At the r²SCAN level, HfMoAs (No. 189) shows a phonon energy ħω below which 50% of the resistivity ρ(77 K) arises of 15 meV.

According to r2SCAN+rVV10, C2/m TaAs₂(201̄) deposited on Pm3̄m ScPt₃(110) has an interface separation energy of 3.15 J/m2, a closest atomic contact across the interface of 2.31 angstrom and a Φ(TaAs₂) − Φ(ScPt₃) of 0.56 eV.

According to r2SCAN+rVV10 with HSE06 band edges, Cu on Hg's site in CuHg2AlSe4 (I-4) (site 2b at 0 0 0.5, in the growth that favours it most) has a formation energy (charge 0, Fermi level at VBM) of 0.61 eV and a formation energy (charge -1, Fermi level at VBM) of 0.71 eV.

According to r2SCAN+rVV10, RbNiPS₄ (No. 140) has an energy above the hull (EAH) of 27 meV/atom, a cohesive energy of the solid of 3.80 eV/atom and a ρ of 2.65 g/cc.

According to PBEsol, AgSb₃ (No. 166) has a V/N of 25.5 Å^3/atom.

According to r²SCAN, Ti₁₃Bi₃ (No. 38) has a Fermi-level density of states of 0.57 per eV per atom.

At the r²SCAN level, TaCoIrPt (No. 47) shows a resistivity × MFP, worst axis of 52.0 ×10⁻¹⁶ Ω m².

At the r2SCAN+rVV10 level, Cs3Sr2SnBr9 (P-3m1) shows an electric field gradient (EFG) Vzz at strontium nuclei of -0.08 ×10²¹ V/m², an asymmetry parameter of the electric field gradient at Sr of 0.00, an absolute value of the nuclear quadrupole coupling constant of strontium of 0.592 MHz, a frequency of the uppermost Sr NQR line of 0.099 MHz, an electric field gradient (EFG) Vzz at tin nuclei of 0.125 ×10²¹ V/m² and an asymmetry parameter of the electric field gradient at Sn of 0.00.

At the r²SCAN level, Y₃RhO₆ (No. 148) (300 K) shows a median mean free path (MFP) of heat-conducting phonons of 90 nm, a v_median of heat-carrying phonons of 3.1 km s⁻¹ and a median τ of heat-carrying phonons of 27 ps.

According to r2SCAN+U, the Nb_Ni–Ni_Nb double antisite in triple perovskite Ba₃NiNb₂O₉ (charge: 0) has an energy cost of swapping two nearby atoms of 1.21 eV.

At the HSE06 level, NaMnAs (No. 129) shows a clamped-ion dielectric permittivity ε(∞) of 7.68, a n of 2.77, a Δn of 0.404, a normal-incidence reflectivity from ε∞ of 0.221 and an electronic contribution to the polarizability of 10.1 Å³ per formula unit.

At the HSE06 level, a neutral O vacancy (3-fold site) in PdAgO3 (Cmmm) (30-atom cell) shows a density of states N(E) averaged over approximately EF ± 0.4 eV of 0.246 states/eV per atom.

According to r2SCAN+rVV10, SrIF (No. 129) has a formation enthalpy of -3.17 eV/atom.

According to r2SCAN+rVV10, I4̄2d CuAlTe₂(001) deposited on I4₁/amd ZrSiO₄(110) has an interface separation energy of 0.12 J/m2, a closest atomic contact across the interface of 3.22 angstrom and an interface dipole potential step ΔV of -0.04 eV.

At the r²SCAN level, KDy(CO₃)₂ (No. 15) shows a number of electrons in occupied 3p states per K atom of 6.0, a DOS-weighted average of E − E_VBM over occupied K 3p states of -11.41 eV, a number of electrons in occupied 5d states per Dy atom of 1.2, a DOS-weighted average of E − E_VBM over occupied Dy 5d states of -4.14 eV, a number of electrons in occupied 2p states per C atom of 1.4 and a DOS-weighted average of E − E_VBM over occupied C 2p states of -5.94 eV.

At the r2SCAN+U level, La₂ZnVO₆ (No. 14) shows an absolute value of the nuclear quadrupole coupling constant of zinc of 4.28 MHz, a frequency of the uppermost Zn NQR line of 1.26 MHz, an electric field gradient (EFG) Vzz at vanadium nuclei of 5.34 ×10²¹ V/m², an asymmetry parameter of the electric field gradient at V of 0.17, an absolute value of the nuclear quadrupole coupling constant of vanadium of 6.72 MHz and a frequency of the uppermost V NQR line of 1.43 MHz.

At the r2SCAN+rVV10 with HSE06 band edges level, Fm3̄m HfC(100) on top of Fm3̄m NaBr(100) (remark: this method failed a lab check: a barrier's change between two metals on one substrate) shows a ΦBn of 2.18 eV and a ΦBp of 3.15 eV.

At the r²SCAN level, Sr₃Mg₉Ag₂ (No. 71) shows an interband contribution to ε2 at 0.5 eV of 96, an interband contribution to ε2 at 0.75 eV of 70, an interband contribution to ε2 at 1 eV of 36, an interband contribution to ε2 at 1.25 eV of 19, an interband contribution to ε2 at 1.5 eV of 12 and an interband contribution to ε2 at 2 eV of 7.7.

According to r2SCAN+rVV10, Ba₅SbP₂ (No. 140) has a resistivity × MFP, worst axis of 523 ×10⁻¹⁶ Ω m² and a spin polarization P of the electric current of 89 %.

According to r²SCAN, Ba3Au4Ge4 (Immm) has a V/N of 25.6 Å^3/atom.

At the r2SCAN+rVV10 with HSE06 band edges level, P2₁/c ZrO₂(110) covered by Pnma BaCl₂(101) shows a valence band offset Ev(BaCl₂) − Ev(ZrO₂) of -0.96 eV and a conduction band offset Ec(BaCl₂) − Ec(ZrO₂) of 0.09 eV.

According to r2SCAN+rVV10, C6H4N6O8Pb3 (C2/c) has a number of electrons in occupied 6s states per Pb atom of 1.9, a DOS-weighted average of E − E_VBM over occupied Pb 6s states of -5.35 eV, a number of electrons in occupied 6p states per Pb atom of 1.0, a DOS-weighted average of E − E_VBM over occupied Pb 6p states of -3.18 eV, a number of electrons in occupied 2p states per C atom of 1.8 and a DOS-weighted average of E − E_VBM over occupied C 2p states of -6.91 eV.

At the r²SCAN level, NbV2Ge6 (C222) shows a B0 of 146 GPa.

At the r²SCAN level, Ti₃ZnAl₂ (No. 123) shows a B0 of 118 GPa.

At the r²SCAN level, Pr₂(I₂O₆)(IO₃)₄ (No. 14) shows a nearest-neighbour bond length d(I–O) of 1.81 angstrom and a nearest-neighbour bond length d(Pr–O) of 2.43 angstrom.

At the PET-MAD-S 1.6 (machine-learned potential) level, Zr₃CuAu₂Ga₃Sn₃ (No. 2) ((010) biaxial strain, ε = -1%) shows a V/N of 18.5 Å^3/atom.

At the r²SCAN level, CuAgIn (No. 62) shows an average Bader volume per Cu atom of 14.4 Å3, an average Bader volume per Ag atom of 17.9 Å3 and an average Bader volume per In atom of 18.4 Å3.

At the r²SCAN level, the (010) surface of Nb2Co7 (Fmmm) (ending in 2 Co over 2 Co and 2 Co) shows a WF of 4.58 eV.

At the r2SCANh level, In2SSe2 (Cm) shows a calculated band-gap energy of 1.80 eV.

At the r²SCAN level, Ta₂CrB₆ (No. 191) shows an unscreened Drude plasma energy of 5.65 eV, a smallest principal value of unscreened ħω_p of 5.21 eV, a −Re(ε)/Im(ε) at a wavelength of 633 nm of 0.33, a solar energy absorption of an opaque layer of 35 %, a light transmittance τv of a 10 nm layer of 22 % and a hyperbolic bandwidth of 0.00 eV.

At the HSE06 level, KLaO₂ (No. 166) shows a clamped-ion dielectric permittivity ε(∞) of 3.30, a n of 1.82, a Δn of 0.171, a normal-incidence reflectivity from ε∞ of 0.084 and an electronic contribution to the polarizability of 7.70 Å³ per formula unit.

According to r2SCAN+rVV10, TiAuGa₂ (No. 123) has a calculated band-gap energy of 0.00 eV.